AgThNTe in P4/nmm, gap: HSE06, wavelength: 795, thickness: 500 by r²SCAN with independent particles and HSE06's gap, at long wavelengths -> static refractive index in the independent-particle approximation 3.02, long-wavelength birefringence in the independent-particle approximation 0.089